DFT results

With SevenNet-l3i5 (machine-learned potential), we obtain for Co2Pt2Ni3 (space group Cm) a unit cell volume of 171.3 Å³ and a number of atoms in the cell of 14.
Calculations on barium magnesium tantalate (Ba3MgTa2O9) (space group P-3m1) with HISS yield a conventional cell volume of 202.8 Å³ and a number of atoms in the cell of 15.